At the MACE-MPA-0 (machine-learned potential) level, LiTiPtGa (F-43m) shows a cell volume V of 231.3 Å³ and a number of atoms in the cell of 16. At the r2SCAN level, Hf3ZnO (Cmcm) shows a cell volume V (Z = 4) of 323.4 Å³ and a volume per atom of 16.17 Å³. According to PBE+D3(BJ), monoclinic SnZrS$_2$Se$_2$ (P2/m) has a cell volume V of 141.9 Å³, a number of formula units Z of 1 and a volume per atom of 23.65 Å³. According to r2SCAN+rVV10, trigonal Sc$_2$InAl$_3$N$_6$ (P3m1) has a cell volume V of 119.8 Å³ and a number of atoms in the cell of 12. According to r2SCAN, orthorhombic Sc$_3$CoC$_4$ (Immm) has a cell volume V of 176.8 Å³, a number of atoms in the cell of 16 and a volume per atom of 11.05 Å³. At the HSE06 level, Fe7Pd (R-3m) shows a cell volume V (hexagonal axes) of 308.0 Å³, a number of atoms in the cell of 24 and a volume per atom of 12.83 Å³. According to r2SCAN+U, FeP4O12 (P21) has a cell volume V of 492.0 Å³, a number of atoms in the cell of 34 and a volume per atom of 14.47 Å³. At the SevenNet-0 (machine-learned potential) level, monoclinic Ca$_2$IrAlO$_6$ (C2/m) shows a cell volume V of 224.1 Å³ and a number of atoms in the cell of 20. At the MACE-MPA-0 (machine-learned potential) level, tetragonal Sr$_4$As$_2$O (I4/mmm) shows a cell volume V (14 atoms) of 390.5 Å³ and a volume per atom of 27.89 Å³. According to PBE, FeB-type titanium monosilicide has a cell volume V of 119.3 Å³ and a number of formula units Z of 4. At the MACE-MPA-0 (machine-learned potential) level, orthorhombic InNiO$_3$ (Pnma) shows a cell volume V (20 atoms) of 211.6 Å³. At the SevenNet-0 (machine-learned potential) level, B2 ScAl (Pm-3m) shows a cell volume V (2 atoms) of 38.72 Å³ and a volume per atom of 19.36 Å³.